First-principles data

| compound | symmetry | case | method | result |
|---|---|---|---|---|
| AgBiS2 | #141 | - | r2SCAN | EFG V_zz (S) 5.59 ×10²¹ V/m²; quadrupole asymmetry parameter for sulfur 0.66; magnitude of C_Q(S) 9.39 MHz; highest zero-field quadrupole resonance frequency of the S nuclei 5.02 MHz |
| Cs2SeS4 | #5 | - | HSE06+D3 | total magnetic moment per atom 0.00 μ_B/atom |
| Ti3Nb2Zn | #65 | fixed Ti3Mo2Zn cell | r2SCAN | D(E) averaged from about 0.2 eV below to about 0.2 eV above E_F 1.192 states/eV per atom; Drude ħω_p (rms average over x, y and z) 4.766 eV; mean ρ_0 × λ over crystal directions 7.875 10⁻¹⁶ Ω m² |
| Ta3SiN | Cmcm | (001) surface, ending in TaSi over Ta | r2SCAN | work function 3.81 eV |
| YPSe3S | #2 | - | r²SCAN+rVV10 | in-plane electron mass 0.74 m₀; electron density-of-states effective mass 1.5 m₀; N_C (300 K) 4.5e+19 cm^-3; ΔE to next CB 0.40 eV; hole effective mass 1.8 m₀; m_h* (∥ layers) 1.6 m₀ |
| CsGeBrF2 | #11 | - | r²SCAN+rVV10 | convex hull distance ΔE_hull 75 meV per atom; cohesive energy 3.80 eV per atom; density ρ 3.97 g/cm^3 |
| Cu(BF4)F | #15 | - | r2SCAN | Cu-projected ⟨ω_ph⟩ 203 cm^-1; B-projected ⟨ω_ph⟩ 895 cm^-1; F-projected ⟨ω_ph⟩ 349 cm^-1 |
| ScGa3 | R-3m | - | r2SCAN | plasma energy 4.29 eV; √⟨v_F²⟩ 6.75 ×10⁵ m/s; product of electrical resistivity ρ and carrier mean free path λ 19.3 ×10⁻¹⁶ Ω m²; min. plasma freq. 4.20 eV; maximum plasma energy ħω_p 4.34 eV; resistivity scaling figure of merit ρλ for the best axis 18.9 ×10⁻¹⁶ Ω m² |